Simulation summary

- Mg$_3$GaAl (Immm): r2SCAN meta-GGA plasma frequency ω$_p$ 5.22 eV, root mean square (RMS) electron velocity on the Fermi surface 7.98 ×10⁵ m/s, ρλ 15.4 ×10⁻¹⁶ Ω m², smallest principal plasma frequency 4.25 eV, ω$_p$,max 5.87 eV, product of resistivity and electron mean free path along the most favourable axis 13.3 ×10⁻¹⁶ Ω m²
- Y$_6$AgAl$_2$ (Immm): r2SCAN meta-GGA plasma frequency ω$_p$ 1.36 eV, root mean square (RMS) electron velocity on the Fermi surface 1.85 ×10⁵ m/s, ρλ 54.1 ×10⁻¹⁶ Ω m², smallest principal plasma frequency 1.08 eV, ω$_p$,max 1.59 eV, product of resistivity and electron mean free path along the most favourable axis 40.4 ×10⁻¹⁶ Ω m²